Computed values

formula	symmetry	method	result	measured
TaWMo2	C2/m	PBEsol+DMFT	electronic heat capacity coefficient γ 3.776 mJ/(mol K²)	-
CaLa2GeO6	R-3, rhombohedral	r2SCAN+rVV10, harmonic, at constant volume	harmonic heat capacity at 298 K by r2SCAN 198 J/(mol K)	-
TiV2W2	P21/m	DFT (r2SCAN)	energy above hull 51 meV/atom; cohesive energy 6.01 eV/atom; states at Fermi level 1.05 per eV per atom; unenhanced Sommerfeld coefficient 12.40 mJ/(mol K²); density 11.49 g/cm³; formation energy with spin-orbit coupling -0.005 eV/atom	-
BaYMn4P4	P4/mmm, tetragonal	PBEsol+DMFT	electronic heat capacity coefficient γ 88.18 mJ/(mol K²)	-
Ca8Pd2Bi	C2/m, monoclinic	DFT (r2SCAN)	energy above hull 91 meV/atom; cohesive energy 2.94 eV/atom; states at Fermi level 0.56 per eV per atom; unenhanced Sommerfeld coefficient 14.5 mJ/(mol K²); density 3.53 g/cm³; formation energy with spin-orbit coupling -0.462 eV/atom	-
orthorhombic Sc2W3O12	-	DFT (r2SCAN)	vibrational entropy (50 K) 49 J/(mol K); vibrational entropy (100 K) 128 J/(mol K); vibrational entropy (200 K) 275 J/(mol K); vibrational entropy (298 K) 389 J/(mol K); vibrational entropy (600 K) 636 J/(mol K); vibrational entropy (1000 K) 838 J/(mol K)	-
Ta2Ni3Si	P63/mmc	DFT (r2SCAN)	energy above hull 19 meV/atom; cohesive energy 6.26 eV/atom; states at Fermi level 0.58 per eV per atom; unenhanced Sommerfeld coefficient 8.22 mJ/(mol K²); density 12.21 g/cm³; formation energy with spin-orbit coupling -0.508 eV/atom	-
Zr2CoPt	Pmc2_1, orthorhombic	DFT (r2SCAN)	energy above hull 73 meV/atom; cohesive energy 6.14 eV/atom; states at Fermi level 0.79 per eV per atom; unenhanced Sommerfeld coefficient 7.40 mJ/(mol K²); density 10.17 g/cm³; formation energy with spin-orbit coupling -0.689 eV/atom	-
Ca2FeAlO5	Ima2, orthorhombic	r2SCAN+U	vibrational entropy (50 K) 7.2 J/(mol K); vibrational entropy (100 K) 36.0 J/(mol K); vibrational entropy (200 K) 107.1 J/(mol K); vibrational entropy (298 K) 168.3 J/(mol K); vibrational entropy (600 K) 303.3 J/(mol K); vibrational entropy (1000 K) 412.2 J/(mol K)	standard entropy 326 J/(mol K) for Ca4Al2Fe2O10 (298 K)
SrMg10Zn2	Fmmm	DFT (r2SCAN)	energy above hull 20 meV/atom; cohesive energy 1.75 eV/atom; states at Fermi level 0.37 per eV per atom; unenhanced Sommerfeld coefficient 11.3 mJ/(mol K²); density 2.58 g/cm³	-
Ba2Cd2As3	C2/m, monoclinic	r2SCAN+rVV10	vibrational entropy (50 K) 49.0 J/(mol K); vibrational entropy (100 K) 128.8 J/(mol K); vibrational entropy (200 K) 235.2 J/(mol K); vibrational entropy (298 K) 302.4 J/(mol K); vibrational entropy (600 K) 422.1 J/(mol K); vibrational entropy (1000 K) 511.0 J/(mol K)	-
Hf3Zr3In2	Pmmm	DFT (r2SCAN)	energy above hull 6 meV/atom; cohesive energy 5.36 eV/atom; states at Fermi level 0.75 per eV per atom; unenhanced Sommerfeld coefficient 14.08 mJ/(mol K²); density 9.85 g/cm³; formation energy with spin-orbit coupling -0.238 eV/atom	-